YCr2Fe2 in I4/mmm; r2SCAN; single-crystal elastic constant C11: 134 GPa; single-crystal elastic constant C12: 42.4 GPa; single-crystal elastic constant C13: 41.4 GPa; single-crystal elastic constant C33: 127 GPa; single-crystal elastic constant C44: 54.3 GPa; single-crystal elastic constant C66: 69.9 GPa
monoclinic Ca₂VO₇As in No. 8; r2SCAN; single-crystal elastic constant C44: 50.0 GPa; single-crystal elastic constant C55: 48.8 GPa; single-crystal elastic constant C66: 33.9 GPa; single-crystal elastic constant C15: -11.2 GPa; single-crystal elastic constant C25: 23.9 GPa; single-crystal elastic constant C35: 7.5 GPa
cubic Sn₂Ag₃Si₃P₆ in No. 217; r2SCAN; single-crystal elastic constant C11: 110 GPa; single-crystal elastic constant C12: 59.6 GPa; single-crystal elastic constant C44: 52.2 GPa
TlAlMo2O8 in P-3m1; r2SCAN; single-crystal elastic constant C11: 135 GPa; single-crystal elastic constant C12: 59.8 GPa; single-crystal elastic constant C13: 19.6 GPa; single-crystal elastic constant C33: 38.2 GPa; single-crystal elastic constant C44: 22.4 GPa; single-crystal elastic constant C14: 0.2 GPa
monoclinic Ga₂La₃Si₄ in No. 12; r2SCAN; single-crystal elastic constant C44: 37.4 GPa; single-crystal elastic constant C55: 30.8 GPa; single-crystal elastic constant C66: 66.5 GPa; single-crystal elastic constant C15: -16.8 GPa; single-crystal elastic constant C25: -4.9 GPa; single-crystal elastic constant C35: -12.8 GPa
tetragonal TaLi₃O₄ in No. 139; r2SCAN; single-crystal elastic constant C11: 397 GPa; single-crystal elastic constant C12: 93.4 GPa; single-crystal elastic constant C13: 51.1 GPa; single-crystal elastic constant C33: 109 GPa; single-crystal elastic constant C44: 108 GPa; single-crystal elastic constant C66: 126 GPa
hexagonal Ta₃Se₄ in No. 176; r2SCAN; single-crystal elastic constant C11: 120 GPa; single-crystal elastic constant C12: 42.2 GPa; single-crystal elastic constant C13: 66.6 GPa; single-crystal elastic constant C33: 196 GPa; single-crystal elastic constant C44: 68.2 GPa
orthorhombic Ni₂Hf₂Si₃ in No. 63; r2SCAN; single-crystal elastic constant C11: 285 GPa; single-crystal elastic constant C12: 103 GPa; single-crystal elastic constant C13: 138 GPa; single-crystal elastic constant C22: 347 GPa; single-crystal elastic constant C23: 107 GPa; single-crystal elastic constant C33: 294 GPa
monoclinic Rh₄GeAs₃ in No. 6; r2SCAN; single-crystal elastic constant C11: 284 GPa; single-crystal elastic constant C12: 151 GPa; single-crystal elastic constant C13: 124 GPa; single-crystal elastic constant C22: 235 GPa; single-crystal elastic constant C23: 133 GPa; single-crystal elastic constant C33: 251 GPa
Sr2InAlO5 in Cmc21; r2SCAN; single-crystal elastic constant C11: 240 GPa; single-crystal elastic constant C12: 65.8 GPa; single-crystal elastic constant C13: 41.7 GPa; single-crystal elastic constant C22: 94.1 GPa; single-crystal elastic constant C23: 68.7 GPa; single-crystal elastic constant C33: 93.3 GPa
monoclinic Mn₄(C₂O₄)(PO₄)₂·2H₂O in No. 14; r2SCAN+U+rVV10; single-crystal elastic constant C11: 96.2 GPa; single-crystal elastic constant C12: 35.3 GPa; single-crystal elastic constant C13: 53.9 GPa; single-crystal elastic constant C22: 123 GPa; single-crystal elastic constant C23: 49.4 GPa; single-crystal elastic constant C33: 115 GPa
monoclinic WMn₂MgO₆ in No. 14; r2SCAN+U; single-crystal elastic constant C46: 1.8 GPa
tetragonal Ga₅Ir₄Ru in No. 123; r2SCAN; single-crystal elastic constant C11: 386 GPa; single-crystal elastic constant C12: 174 GPa; single-crystal elastic constant C13: 171 GPa; single-crystal elastic constant C33: 392 GPa; single-crystal elastic constant C44: 84.2 GPa; single-crystal elastic constant C66: 86.6 GPa
monoclinic Co₂Ca₃O₇ in No. 9; r2SCAN+U; single-crystal elastic constant C46: -0.9 GPa
monoclinic V₄FeCuO₁₂ in No. 5; r2SCAN+U; single-crystal elastic constant C46: -1.2 GPa
orthorhombic BeZnSe₂ in No. 31; r2SCAN; single-crystal elastic constant C44: 53.7 GPa; single-crystal elastic constant C55: 52.0 GPa; single-crystal elastic constant C66: 27.2 GPa
hexagonal Al₉Mn₂Ca in No. 191; r2SCAN; single-crystal elastic constant C11: 191 GPa; single-crystal elastic constant C12: 36.0 GPa; single-crystal elastic constant C13: 41.1 GPa; single-crystal elastic constant C33: 102 GPa; single-crystal elastic constant C44: 61.6 GPa
Ba7B4Se13 in C2/c; r2SCAN+rVV10; single-crystal elastic constant C11: 61.4 GPa; single-crystal elastic constant C12: 19.2 GPa; single-crystal elastic constant C13: 19.5 GPa; single-crystal elastic constant C22: 56.0 GPa; single-crystal elastic constant C23: 19.8 GPa; single-crystal elastic constant C33: 64.7 GPa
monoclinic TiO₂ in No. 12; r2SCAN; single-crystal elastic constant C11: 310 GPa; single-crystal elastic constant C12: 140 GPa; single-crystal elastic constant C13: 145 GPa; single-crystal elastic constant C22: 450 GPa; single-crystal elastic constant C23: 91.3 GPa; single-crystal elastic constant C33: 175 GPa
monoclinic Cd₃Se₃O₁₀ in No. 4; r2SCAN; single-crystal elastic constant C44: 12.3 GPa; single-crystal elastic constant C55: 22.8 GPa; single-crystal elastic constant C66: 5.6 GPa; single-crystal elastic constant C15: -4.9 GPa; single-crystal elastic constant C25: -9.2 GPa; single-crystal elastic constant C35: -3.6 GPa
Sc6Si2SbSe3 in C2/m; r2SCAN; single-crystal elastic constant C44: 68.3 GPa; single-crystal elastic constant C55: 45.1 GPa; single-crystal elastic constant C66: 43.2 GPa; single-crystal elastic constant C15: 9.3 GPa; single-crystal elastic constant C25: -5.4 GPa; single-crystal elastic constant C35: -6.7 GPa
ScAu8Zn2 in C2/m; r2SCAN; single-crystal elastic constant C11: 172 GPa; single-crystal elastic constant C12: 127 GPa; single-crystal elastic constant C13: 104 GPa; single-crystal elastic constant C22: 171 GPa; single-crystal elastic constant C23: 124 GPa; single-crystal elastic constant C33: 165 GPa
Co7(HPO4)4(PO4)2 in P-1; r2SCAN+U; single-crystal elastic constant C45: -2.3 GPa; single-crystal elastic constant C46: -0.6 GPa; single-crystal elastic constant C56: -1.4 GPa
rhombohedral Sc₈PTe₄S₃ in No. 166; r2SCAN; single-crystal elastic constant C11: 147 GPa; single-crystal elastic constant C12: 45.2 GPa; single-crystal elastic constant C13: 54.6 GPa; single-crystal elastic constant C33: 149 GPa; single-crystal elastic constant C44: 63.0 GPa; single-crystal elastic constant C14: -18.3 GPa
L21 AlVCo₂; r2SCAN; single-crystal elastic constant C11: 322 GPa; single-crystal elastic constant C12: 148 GPa; single-crystal elastic constant C44: 154 GPa
triclinic KC₂O₂N₅ in No. 2; r2SCAN; single-crystal elastic constant C11: 24.2 GPa; single-crystal elastic constant C12: 14.1 GPa; single-crystal elastic constant C13: 11.2 GPa; single-crystal elastic constant C22: 37.6 GPa; single-crystal elastic constant C23: 11.1 GPa; single-crystal elastic constant C33: 38.0 GPa
orthorhombic RhY₃Se₂ in No. 71; r2SCAN; single-crystal elastic constant C44: 32.5 GPa; single-crystal elastic constant C55: 49.7 GPa; single-crystal elastic constant C66: 31.6 GPa
monoclinic C₁₂H₁₀Cl₂N₄Zn in No. 15; r2SCAN+rVV10; single-crystal elastic constant C11: 18.0 GPa; single-crystal elastic constant C12: 15.5 GPa; single-crystal elastic constant C13: 12.6 GPa; single-crystal elastic constant C22: 25.3 GPa; single-crystal elastic constant C23: 22.3 GPa; single-crystal elastic constant C33: 44.7 GPa
monoclinic Mo₅Nb in No. 12; r2SCAN; single-crystal elastic constant C46: 0.0 GPa
Ca4InO5 in I4/m; r2SCAN; single-crystal elastic constant C16: -0.3 GPa
PdTiF6 in R-3; r2SCAN; single-crystal elastic constant C15: -10.8 GPa
orthorhombic ZnAg₂Sr in No. 62; r2SCAN (remark: elastically unstable); single-crystal elastic constant C11: 75.4 GPa; single-crystal elastic constant C12: 43.1 GPa; single-crystal elastic constant C13: 40.4 GPa; single-crystal elastic constant C22: 97.9 GPa; single-crystal elastic constant C23: 40.4 GPa; single-crystal elastic constant C33: 63.9 GPa